Simulation summary

1. Sr3Ta2TiO9 (P-3m1), -0.8% uniaxial strain along [11-20]: PBEsol+DMFT γel 12.14 mJ/(mol K²)
2. orthorhombic TaPdIn (#63): PBEsol+DMFT γel 2.763 mJ/(mol K²)
3. orthorhombic Hf2Ti2CN3 (#47): PBEsol+DMFT γel 7.304 mJ/(mol K²)
4. TiNiP (P63/mmc): PBEsol+DMFT γel 7.617 mJ/(mol K²)
5. Cu2AuGaSe4 (I-42m), +2% biaxial strain in the (100) plane, other dimensions held: PBEsol+DMFT γel 16.360 mJ/(mol K²)
6. trigonal SrFe2Se6 (#162), under an applied pressure of 1 GPa: PBEsol+DMFT (remark: doubtful: the cells may differ in a second way, such as a distortion that only some of them made, so their differences needn't come from the stated change) γel 57.420 mJ/(mol K²)
7. Y3RhGa3Si2 (P-62m): PBEsol+DMFT γel 5.130 mJ/(mol K²)
8. tetragonal Co5Al (#123): PBEsol+DMFT γel 73.26 mJ/(mol K²)
9. hexagonal V4InC2As(11-20) slab (#187), film thickness 4.5 Å: PBEsol+DMFT γel 15.408 mJ/(mol K²)
10. hexagonal PrPtPdIn (#186): PBEsol+DMFT γel 4.868 mJ/(mol K²)
11. tetragonal RhNi3 (#139): PBEsol+DMFT γel 40.28 mJ/(mol K²)
12. tetragonal Ti2FeCoAl8 (#139): PBEsol+DMFT γel 36.30 mJ/(mol K²)